Pt3P2S8 [P-3m1] was studied in DFT-HSE06, where its cell volume (Z = 1) equals 348.4 Å³.
Within SCAN, NbCo2Ge [Fm-3m] is found to have a cell volume (16 atoms) of 209.8 Å³.
AlW3 [Fm-3m] was studied in DFT (LDA), where its cell volume equals 240.2 Å³ and its number of atoms in the cell equals 16.
Within r²SCAN+rVV10, KCd4As3 [R-3m] is found to have a cell volume (hexagonal axes, 24 atoms) of 620.2 Å³.
Within rigid-ion Morse (force field), Zn2Sc2O5 [P63/mmc] is found to have a cell volume of 222.7 Å³, a number of formula units Z of 2 and a volume per atom of 12.37 Å³.
Within DFT-r2SCAN, Li2AsP [P21/c] is found to have a cell volume of 270.4 Å³ and a number of formula units Z of 4.
Within DFT-PBEsol, MgIr2Sn2 [P-3m1] is found to have a cell volume (Z = 1) of 93.19 Å³ and a volume per atom of 18.64 Å³.
Within PET-OMat-S+D3(BJ) (machine-learned potential), Cs2Cd3N2Se [P6/mmm] is found to have a cell volume of 288.4 Å³, a number of atoms in the cell of 8 and a volume per atom of 36.05 Å³.
Within r²SCAN+D3(BJ), Hf3SnS7Se [P3m1] is found to have a cell volume of 272.7 Å³, a number of atoms in the cell of 12 and a volume per atom of 22.73 Å³.
Co5Ni3Ge5Si3 [Pm] was studied in SevenNet-0 (machine-learned potential), where its cell volume (16 atoms) equals 203.6 Å³.
C18H12N2Se2 [C2] was studied in r²SCAN+D3(BJ), where its cell volume equals 744.4 Å³ and its number of formula units Z equals 2.
TaRuCoZn [F-43m] was studied in r²SCAN+rVV10, where its cell volume (Z = 4) equals 215.2 Å³.
NiInO3 [Pnma] was studied in r²SCAN+U, where its cell volume (20 atoms) equals 203.2 Å³ and its volume per atom equals 10.16 Å³.
Within DFT-HSE06, Mg6AlGe [P4/mmm] is found to have a cell volume (8 atoms) of 162.9 Å³.
Within optB88-vdW, MoReS2Te2 [P-6m2] is found to have a cell volume of 135.3 Å³ and a number of formula units Z of 1.
AgHfPO5 [C2/c] was studied in DFT-HSE06, where its cell volume equals 421.3 Å³ and its number of atoms in the cell equals 32.
Y7B [R-3m] was studied in DFT-r2SCAN, where its cell volume (hexagonal axes) equals 1401 Å³ and its number of formula units Z equals 6.
Within DFT-r2SCAN, Ti3W2N6 [R-3m] is found to have a cell volume (hexagonal axes) of 343.5 Å³, a number of atoms in the cell of 33 and a volume per atom of 10.41 Å³.
Within DFT-r2SCAN, Li4SnS4 [P2221] is found to have a cell volume of 365.4 Å³ and a number of formula units Z of 2.
Within DFT-PBEsol, IrNi2Ag [R-3m] is found to have a cell volume (hexagonal axes, 12 atoms) of 155.6 Å³.
Within DFT-PBEsol, Na2PdH4 [I4/mmm] is found to have a cell volume (Z = 2) of 180.6 Å³.
Within vdW-DF-cx, LiSnN [P3m1] is found to have a cell volume (3 atoms) of 44.88 Å³ and a volume per atom of 14.96 Å³.
Within DFT (LDA), cubic NaTaO3 [Pm-3m] is found to have a cell volume of 59.74 Å³ and a number of formula units Z of 1.
SnGe3Te4 [Pm] was studied in DFT (LDA), where its cell volume equals 218.2 Å³, its number of formula units Z equals 1 and its volume per atom equals 27.27 Å³.